First-principles data

crystal & symmetry & case & functional & remark & result \\
\hline
Li2PuMo2O10 & P-1 & - & r2SCAN & - & m(Pu) 1.64 μB \\
Au$_2$AgZn & P4/mmm & (110) slab, 4.2 Å film & r2SCAN & doubtful & N(E) within ~0.2 eV of E$_F$ 0.203 states/eV per atom \\
Ruddlesden–Popper Sr$_3$Ti$_2$O$_7$ & - & +1.6% biaxial strain in the (001) plane & r2SCAN & - & lattice strain perpendicular to the (001) planes -1.036 % \\
BaGa$_2$B$_2$O$_7$ & Cmcm & p-type carriers & r2SCAN + spin-orbit coupling & - & peak τ-scaled power factor σS²/τ at 300 K 13 ×10¹⁰ W/(m K² s); peak τ-scaled power factor σS²/τ at 600 K 16 ×10¹⁰ W/(m K² s); peak τ-scaled power factor σS²/τ at 900 K 17 ×10¹⁰ W/(m K² s) \\
4H-SiC & - & (Si$_{\mathrm{C}}$–Sc$_{\mathrm{Si}}$) defect complex & HSE06 & - & magnetic moment (q = +3) 0 μB; magnetic moment (q = +1) 0 μB; magnetic moment (q = 0) 1 μB; magnetic moment (q = -1) 0 μB \\
calcium ferrite-type SrSc$_2$O$_4$ & - & - & rigid-ion Morse (force field) & - & softest optical mode frequency at q = 0 (negative if unstable) 93.86 cm^-1 \\
Hg$_4$ZnS$_4$Se & R3m & - & HISS & - & average volume per atom 25 Å³/atom \\
Zn2Ti3O8 & Pc & - & r2SCAN & - & average volume per atom 10 Å³/atom \\
Na$_4$PtO$_5$ & I4/m & - & r2SCAN & the crystal is unstable & O$_2$ release energy -0.52 eV per molecule \\
Ca$_2$CdIn & P4/mmm & - & PBEsol & - & softest optical mode frequency at q = 0 (negative if unstable) 76.52 cm^-1 \\
alpha-Ta2C & P-3m1 & Al substituting for Ta, 1 in 18 & HSE06 & doubtful: it includes the strain energy of another functional's geometry & ΔE$_{sub}$ 2.0 eV \\
IrAuZn$_2$ & P4/mmm & - & r2SCAN & - & unscreened plasma frequency 5.82 eV; Fermi-surface rms average of v$_F$ 9.68 ×10⁵ m/s; figure of merit ρ$_{0λ}$ 14.6 ×10⁻¹⁶ Ω m²; minimum plasma frequency 5.34 eV; ω$_p$,max 6.04 eV; product of bulk resistivity and mean free path (ρ$_{0λ}$) along the optimal axis 13.2 ×10⁻¹⁶ Ω m² \\
SrAu$_2$SnSe$_4$ & I222 & - & r2SCAN + spin-orbit coupling & The undoped crystal's own electrons and holes change the coefficient by 10 μV/K or more up to 10¹⁸ per cm³ at 900 K, and the second set's often at heavier doping and lower temperature too. Those values hang on the gap, and on giving electrons and holes the same relaxation time. r2SCAN usually makes a gap too narrow. HSE06 gives these bands a gap of 1.28 eV & number density of carriers of each sign without doping at 600 K 7e+15 per cm³; number density of carriers of each sign without doping at 900 K 3.2e+17 per cm³ \\
NaMg$_4$(AsO$_4$)$_3$ & I$\bar{4}$2d & - & r2SCAN + spin-orbit coupling & - & spin-splitting energy ΔE (VB) 1 meV; conduction-electron spin splitting 0.00 meV \\
ZrCu$_2$Ge & P6$_3$/mmc & - & MACE-MPA-0 (machine-learned potential) & - & compression modulus 140 GPa \\
Cu$_2$Zn$_3$Al & Fddd & - & r2SCAN & - & rigidity modulus 36.4 GPa; Young's modulus E 99.1 GPa; transverse contraction ratio 0.36; mass density 7.41 g/cm3; bulk modulus 118 GPa; universal elastic anisotropy index 0.62 \\
BaSn$_2$Te$_3$ & C2/c & - & LDA & doubtful: it includes the strain energy of another functional's geometry & E$_{form}$ -0.7 eV per atom \\
BaSi$_2$O$_2$N$_2$ & Pbcn & (010) slab, outermost layer N, subsurface Si, from the bulk band edges & HSE06 & - & CBM depth below vacuum 1.1 eV \\
Tb$_9$Sb$_5$O$_5$ & P4/n & - & r2SCAN & - & ρλ along the worst axis 146 ×10⁻¹⁶ Ω m² \\
CaLa$_2$Te$_4$ & I$\bar{4}$2d & - & r2SCAN+rVV10 & - & rigidity modulus 26 GPa; Young's modulus E 66 GPa \\
SrLaCu$_{10}$ & Pmmm & - & r2SCAN & - & E$_{form}$ -0.1 eV per atom \\
amorphous Ge$_{31}$Se$_{46}$S$_{23}$ & - & - & r2SCAN with HSE06's shift & a learned potential made the glass & index of refraction at 1550 nm 2.289 \\
TlAgTe & Pnma & F on Te's site & r2SCAN+rVV10 with HSE06 band edges & - & (1-/1+) charge transition level above the VBM 0.51 eV; (1-/1+) charge transition level below the CBM 0.57 eV \\
Ti2AlN & R3m & - & r2SCAN & - & interband ε$_2$ at 0.5 eV 22; interband ε$_2$ at 0.75 eV 21; interband ε$_2$ at 1 eV 26; interband ε$_2$ at 1.25 eV 24; interband ε$_2$ at 1.5 eV 24; interband ε$_2$ at 2 eV 17 \\